Computed values

In4Nb7Mo5O24 (space group Pm); DFT-r2SCAN; magnetic moment 0.00 μB per formula unit
TlAgCu2F8 (space group I422); r²SCAN+U; magnetic moment 0.00 μB per formula unit
LiGaSi2O6 (space group C2/c); DFT-r2SCAN; net magnetic moment 0.00 μB per formula unit
Sc2Sn2O5 (space group Pc); r²SCAN+rVV10; net magnetic moment 0.00 μB per formula unit
NaNbMo3Se6S2 (space group P63/mmc); r²SCAN+rVV10; net magnetisation per formula unit 0.00 μB
MgFe4Ag3O8 (space group C2/m); PBE+U (remark: another spin order may be lower); magnetic moment per formula unit 9.01 μB
Ba3Y2Hf2Si16N28 (space group P3m1); DFT-r2SCAN; M_tot 0.00 μB per formula unit
NiCrP2S6 (space group P21); r²SCAN+rVV10 (remark: the magnetic order is undecided); total spin moment 2.0 μB/formula unit